According to r2SCAN meta-GGA, Ni₅Ge [Cmmm, orthorhombic] has a shortest Ni–Ni distance of 2.46 Å and a first-neighbor distance r(Ni–Ge) of 2.48 Å.

At the r2SCAN meta-GGA level, La3Pd3Ag [C2/m] shows a first-neighbor distance r(Pd–Ag) of 2.71 Å, a shortest Pd–Pd distance of 2.73 Å and a first-neighbor distance r(La–Pd) of 2.98 Å.

At the r2SCAN+U level, caesium manganate (Cs₂MnO₄) [Pnma, orthorhombic] shows a first-neighbor distance r(Mn–O) of 1.64 Å and a first-neighbor distance r(Cs–O) of 2.98 Å.

According to r2SCAN meta-GGA, Ir₂WMg [P4/mmm, tetragonal] has a first-neighbor distance r(W–Ir) of 2.69 Å and a first-neighbor distance r(Mg–Ir) of 2.76 Å.

According to r2SCAN meta-GGA, ReFr₅O₆ [C2/m, monoclinic] has a first-neighbor distance r(Re–O) of 1.90 Å and a first-neighbor distance r(Fr–O) of 2.90 Å.

At the r2SCAN meta-GGA level, CoIr [Pmmn] shows a first-neighbor distance r(Co–Ir) of 2.60 Å.

At the r2SCAN meta-GGA level, Cs2KNpF6 [R-3m] shows a first-neighbor distance r(Np–F) of 2.30 Å, a first-neighbor distance r(K–F) of 2.55 Å and a first-neighbor distance r(Cs–F) of 3.15 Å.

At the r2SCAN+rVV10 level, GaRb₄Br₅ [I4, tetragonal] shows a first-neighbor distance r(Ga–Br) of 2.72 Å and a first-neighbor distance r(Rb–Br) of 3.38 Å.

At the r2SCAN meta-GGA level, SrNa₂F₄ [I4₁/amd, tetragonal] shows a first-neighbor distance r(Na–F) of 2.27 Å and a first-neighbor distance r(Sr–F) of 2.41 Å.

According to r2SCAN meta-GGA, Pt₂PdCoLa₈ [P2/m, monoclinic] has a first-neighbor distance r(La–Co) of 2.72 Å, a first-neighbor distance r(La–Pt) of 2.88 Å and a first-neighbor distance r(La–Pd) of 2.97 Å.

According to r2SCAN meta-GGA, NpAuNa₂O₆ [C2/m, monoclinic] has a first-neighbor distance r(Np–O) of 1.83 Å, a first-neighbor distance r(Au–O) of 1.98 Å and a first-neighbor distance r(Na–O) of 2.28 Å.

At the r2SCAN meta-GGA level, PaSc₂Li₂Se₆ [C2/m, monoclinic] shows a first-neighbor distance r(Sc–Se) of 2.72 Å, a first-neighbor distance r(Li–Se) of 2.75 Å and a first-neighbor distance r(Pa–Se) of 2.84 Å.

At the r2SCAN meta-GGA level, Zn₂MgSr₄ [R-3m, rhombohedral] shows a first-neighbor distance r(Sr–Zn) of 3.37 Å and a first-neighbor distance r(Sr–Mg) of 3.46 Å.

At the r2SCAN+rVV10 level, C₁₈H₁₆N₂ [P-1, triclinic] shows a first-neighbor distance r(C–H) of 1.08 Å, a first-neighbor distance r(C–N) of 1.29 Å and a shortest C–C distance of 1.38 Å.

At the r2SCAN meta-GGA level, AlZn₄Ag₂ [R-3m, rhombohedral] shows a first-neighbor distance r(Ag–Zn) of 2.61 Å, a shortest Zn–Zn distance of 2.68 Å and a first-neighbor distance r(Zn–Al) of 2.73 Å.

At the r2SCAN meta-GGA level, CoHf₆Si₂ [P-62m, hexagonal] shows a first-neighbor distance r(Hf–Co) of 2.54 Å and a first-neighbor distance r(Hf–Si) of 2.84 Å.